{"compound": "Li5Ti3O8", "space_group": "No. 22", "method": "r²SCAN", "magnetization M [μB/atom]": 0.00}
{"compound": "potassium chromium trifluoride", "space_group": "No. 62", "method": "r²SCAN+rVV10", "magnetization M [μB/atom]": 0.00}